Task: estimate the r2SCAN meta-GGA result for Na2Cu2NpS4 [C2/m].
Answer: DOS effective mass md* of the conduction band 2.0 m₀, NC (300 K) 7.3e+19 per cm³, ΔE to next CB (same spin) 0.11 eV, opposite-spin CB edge relative to the overall CB minimum 0.74 eV, hole mass 0.99 m₀ and hole DOS effective mass 1.3 m₀

Task: estimate the r2SCAN meta-GGA result for the (1 1 1) face of Ti₃ZnC [Pm3̄m, #221] (top layer Ti₃Zn, then C and, on the other side, top layer C, then Ti₃Zn).
Answer: average surface energy 2.77 J/m^2 and half the trace of the mean surface stress tensor (tensile positive) 1.6 N/m

Task: estimate the MACE-MPA-0 (machine-learned potential) result for SrGaTaO₅ [C2/c, #15].
Answer: frequency of the lowest Γ-point optical mode (negative values denote imaginary frequencies) 64.99 cm-1

Q: What does r2SCAN meta-GGA give for Y₃AgGa₂ [P4/mmm, #123]?
A: The mean Bader atomic volume of yttrium is 17.2 Å³, the mean Bader atomic volume of silver is 29.1 Å³ and the mean Bader atomic volume of gallium is 29.0 Å³.

Task: estimate the r2SCAN meta-GGA result for Cs2AmO4 [I4/mmm].
Answer: largest sphere-integrated spin magnetisation 2.89 μB

Q: What does r2SCAN meta-GGA give for C15 SrIr₂?
A: The strontium 4d density of states at the Fermi energy per eV per strontium atom is 0.094 and the iridium 5d density of states at the Fermi energy per eV per iridium atom is 0.83.

Q: What does r²SCAN+rVV10 give for AgIn₂SbTe₂ [Cmc2₁, #36] (temp. 300 K)?
A: The κL along a is 1.6 W m-1 K-1, the lattice thermal conductivity κl in the b direction is 1.4 W m-1 K-1 and the lattice part of the thermal conductivity along c is 1.6 W m-1 K-1.

Task: estimate the r²SCAN+rVV10 result for Bi₆CuZr₆S₁₉Cl₅ [P2₁/m, #11].
Answer: bulk modulus 31 GPa

Q: What does r2SCAN meta-GGA give for Rb₄HgGa₁₂Sb₆P₄ [I4̄3m, #217] (temperature: 300)?
A: The τ_4ph⁻¹/τ_tot⁻¹ for heat-carrying modes (r2SCAN-BTE, T = 300 K) is 7.1 % and the phonon MFP at 50% of cumulative κL at 300 K from the Boltzmann transport equation with r2SCAN is 69.9 nm.

Task: estimate the r2SCAN meta-GGA result for milotaite (PdSbSe).
Answer: enthalpy of formation -0.44 eV/atom

Task: estimate the r²SCAN+rVV10 result for Cs₄B₂S₅ [Cm, #8].
Answer: E above hull 59 meV atom⁻¹, E_coh 3.96 eV/atom and calculated density 3.21 g/cm^3

Task: estimate the r²SCAN+U result for OsVO4 [I41md].
Answer: largest altermagnetic band splitting 0.43 eV, average altermagnetic spin splitting 0.112 eV and energy by which the lowest altermagnetic ordering is favored over its best non-AM competitor 6.6 meV per magnetic atom

Task: estimate the r2SCAN meta-GGA result for La₁₂Ru₆In [Im3̄, #204].
Answer: C_abs/V of a small sphere in water (400–700 nm) 15 μm²/μm³ and C_abs/V of a small sphere in water (700–1350 nm) 4.4 μm²/μm³

Q: What does PBE0 give for the Ga–Mg complex (Ga(Hf)–Mg(Hf)) in HfZrO₄ [Pc, #7] (ordered alloy) (remark: the host may rearrange around Ga_Hf–Mg_Hf(0); the host may rearrange around Ga_Hf–Mg_Hf(-1))?
A: The ε(0/-) − Ev is 1.64 eV.

Q: What does r²SCAN + spin-orbit coupling give for Rb₅SiAs₃ [Pnma, #62]?
A: The spin splitting of the valence band is 0.00 meV, the spin-splitting parameter α of the valence band is 0.00 eV Å, the energy separation of the spin-split conduction bands is 0.00 meV and the linear spin-splitting coefficient of the conduction band is 0.00 eV Å.

Experiment gives Cu2ZnSiSe4 (wurtz-stannite, Pmn21) at ambient pressure a smallest direct gap of 2.35 eV (300 K).
Q: What does HSE12 give for wurtzite-stannite Cu₂ZnSiSe₄ (under 1 GPa pressure)?
A: The computed direct gap Eg,dir is 2.131 eV and the median optical excitation energy is 6.559 eV.

Q: What does r2SCAN meta-GGA give for Y₃Rh₄Sn [R3̄m, #166]?
A: The volume is 19.0 Å³/atom.

Q: What does r²SCAN with HSE06 band edges give for substitutional S on the O site (S(O)) in ScO₂ [C2/m, #12] (4i Wyckoff site with reduced coordinates (0.4, 0, 0.55))?
A: The ε(2+/0) − Ev is 1.50 eV and the Ec − ε(2+/0) is 3.82 eV.

Q: What does r²SCAN+U give for NaMn(SO₄)₂ [C2/m, #12]?
A: The DOS effective mass md* of the conduction band is 15 m₀, the NC (300 K) is 1.5e+21 per cm³, the ΔE to next CB (same spin) is 2.24 eV, the hole mass is 9.9 m₀, the hole DOS effective mass is 8.2 m₀ and the Nv at 300 K is 5.9e+20 per cm³.

Q: What does r²SCAN+rVV10 give for SrYNiTe₃ [C2/m, #12]?
A: The enthalpy of formation is -1.33 eV/atom.

Task: estimate the r2SCAN meta-GGA result for Rh6SiB3 [P21/m].
Answer: imaginary dielectric function ε2 (interband only) at 3 eV 11 and imaginary dielectric function ε2 (interband only) at 5 eV 10

Task: estimate the r2SCAN meta-GGA result for La₂Pt₃AgGe₄ [P4̄m2, #115].
Answer: C_abs/V of a small sphere in water (400–700 nm) 20 μm²/μm³ and C_abs/V of a small sphere in water (700–1350 nm) 7.5 μm²/μm³

Task: estimate the r2SCAN meta-GGA result for Pt7CdSb2 [I4/mmm].
Answer: calculated density 15.86 g/cm^3, decomposition energy ΔEd (compound minus competing phases) 13 meV atom⁻¹, E_coh 4.90 eV/atom and DOS at EF 0.42 per eV per atom

Q: What does Stillinger-Weber (force field) give for ZnHg₂TeSSe [P2₁, #4]?
A: The G_VRH is 21.99 GPa, the modulus of elasticity (Hill average) is 58.71 GPa, the Poisson's ratio (Hill) is 0.335, the polycrystalline P-wave velocity is 3.494 km/s, the polycrystalline shear wave velocity is 1.741 km/s and the θD from elastic constants is 194.1 K.

Q: What does HSE06 hybrid DFT give for Bi₂HgO₄ [C2/m, #12]?
A: The computed Eg (monolayer) is 3.63 eV.

Task: estimate the r²SCAN+rVV10 shifted to the HSE06 gap result for Cs₂PbGeCl₆ [Fm3̄m, #225].
Answer: coefficient of direct absorption for 589 nm light 2.9 per μm and ideal solar cell efficiency for a 0.5 μm thick absorber with direct absorption only 22.7 %

Task: estimate the r2SCAN meta-GGA result for Y2Mg3Ru2 [C2/m].
Answer: ρλ product along the least favorable axis 25.6 ×10⁻¹⁶ Ω m²

Task: estimate the r²SCAN+D3(BJ)-ATM result for substitutional Ag on the Ca site (Ag(Ca)) in cubic CaAuBi (1 out of 8).
Answer: mean density of states in a window of roughly ±0.4 eV centred on EF 0.145 states/eV per atom

Q: What does PET-OMat-S (machine-learned potential) give for ScIrSi₃ [I4mm, #107]?
A: The C44 is 38.72 GPa, the Poisson's ratio (Hill) is 0.383, the polycrystalline P-wave velocity is 5.144 km/s, the polycrystalline shear wave velocity is 2.243 km/s and the θD from elastic constants is 296.6 K.

Task: estimate the HSE06 hybrid DFT result for the Hf–Y complex (Hf(Ge)–Y(Ge)) in α-quartz GeO₂ (remark: the host may rearrange around Hf_Ge–Y_Ge(+2)).
Answer: defect magnetic moment μ in the q = +2 state 3 μB

Q: What does r²SCAN+rVV10 with HSE06 band edges give for P4mm BaTiO3(110) on Fddd Sc2Te3(001)?
A: The Ev(film) - Ev(substrate) is -2.89 eV and the Ec(film) - Ec(substrate) is 0.06 eV.

Task: estimate the r²SCAN+U+rVV10 result for Mn₂IrBr₈ [C2/m, #12].
Answer: D(EF) with spin-orbit interaction 0.19 per eV per atom